Simulation summary

PtCuZn2 (space group Pmmn)
functional: DFT (r2SCAN)
shear modulus: 42.2 GPa
Young's modulus: 116 GPa
Poisson ratio: 0.38
density: 12 g/cm³
hydrostatic bulk modulus: 159 GPa
universal anisotropy index: 1.0

PdAsS (space group P213)
functional: DFT (r2SCAN)
mean phonon frequency (Pd): 143 cm-1
mean phonon frequency (As): 182 cm-1
mean phonon frequency (S): 251 cm-1

K2Na2Sn3S8 (space group C2/c)
functional: r²SCAN+rVV10
nearest neighbours (Sn–S): 2.35 Å
nearest neighbours (Na–S): 2.76 Å
nearest neighbours (K–S): 3.14 Å

Ir1 P1 Rh1 (space group F-43m, No. 216)
functional: DFT (r2SCAN)
electrons per atom (filled shells, Rh 4d): 8.2
band centre from the Fermi level (filled shells, Rh 4d): -3.10 eV
electrons per atom (filled shells, Ir 5d): 7.9
band centre from the Fermi level (filled shells, Ir 5d): -3.35 eV
electrons per atom (filled shells, P 3p): 3.3
band centre from the Fermi level (filled shells, P 3p): -6.29 eV